First-principles data

GGA-PBEsol run on InAsO4 (I41/amd) finished: CBM effective mass = 0.22 m_e
r²SCAN+D3(BJ) run on trigonal InSnO3 (P-31m) finished: CBM effective mass = 0.23 m_e
AK13 run on Mg3HgS4 (Cmmm) finished: CBM effective mass = 0.31 m_e
r²SCAN run on orthorhombic Sc2SiO5 (Pnma) finished: CBM effective mass = 1.76 m_e
r²SCAN run on monoclinic Nd3VO4Se3 (Pm) finished: CBM effective mass = 2.50 m_e
r²SCAN+rVV10 run on monoclinic C12H10Li2N4O10 (P21/m) finished: CBM effective mass = 4.60 m_e
r²SCAN+rVV10 run on Sr2HgI4 (R-3m) finished: CBM effective mass = 0.84 m_e
r²SCAN run on Sm3NiGaS7 (P63) finished: CBM effective mass = 5.20 m_e
r²SCAN run on trigonal MgGeIrO6 (P-31c) finished: CBM effective mass = 1.60 m_e
r²SCAN+U+rVV10 run on CuFeI2Cl2 (C2) finished: CBM effective mass = 8.00 m_e
r²SCAN run on tetragonal Cs3CdH5 (I4/mcm) finished: CBM effective mass = 0.86 m_e
r²SCAN run on Ba2B2O5 (P21/c) finished: CBM effective mass = 0.56 m_e
GGA-PBEsol run on monoclinic Ca2BiSbO6 (C2/m) finished: CBM effective mass = 0.57 m_e
MGGAC run on orthorhombic CaTiO3 (Amm2) finished: CBM effective mass = 0.78 m_e
r²SCAN+rVV10 run on monoclinic Rh2Te2IBr (Cm) finished: CBM effective mass = 0.41 m_e
GGA-PBEsol run on YGe2NbO6 (Amm2) finished: CBM effective mass = 0.65 m_e
r²SCAN+rVV10 run on K8I3BrCl4 (R-3m) finished: CBM effective mass = 0.41 m_e
r²SCAN run on brownmillerite-type Sr2In2O5 finished: CBM effective mass = 0.33 m_e
r²SCAN run on hexagonal Cs2ReH9 (P-62m) finished: CBM effective mass = 1.40 m_e
r²SCAN+rVV10 run on orthorhombic CaY2Se4 (Imma) finished: CBM effective mass = 0.43 m_e
r²SCAN run on rhombohedral Ba2ScTaS6 (R-3m) finished: CBM effective mass = 0.32 m_e
HSE06+D3(BJ) run on triclinic ZnCdAl2I8 (P1) finished: CBM effective mass = 0.55 m_e
GAM run on BaRaSe2 (P4/mmm), 1 + 1 superlattice (remark: doubtful) finished: CBM effective mass = 0.46 m_e
LMBJ run on BaNa2GeSSe3 (Cm), +1% biaxial strain in the (001) plane finished: CBM effective mass = 0.63 m_e